DFT results

Within DFT (PBEsol), IrMo3 (P2/m) is found to have a volume of the unit cell (Z = 1) of 60.08 Å³.